Calculated properties

DFT (LDA) gives AlNaCs₂Br₅F (I4mm, #107) (remark: doubtful: the cell and its end members may not have kept one structure) an energy of mixing ΔE_mix (reference states: Cs₂NaAlF₆ and Cs₂NaAlBr₆, both in space group Fm-3m) of 8.263 meV atom⁻¹.